| Crystal | Symmetry | Functional | Bulk modulus B [GPa] |
|---|---|---|---|
| ordered Cd₀.₅Zn₀.₅GeSb₂ | I4̄ | r2SCAN meta-GGA | 50 |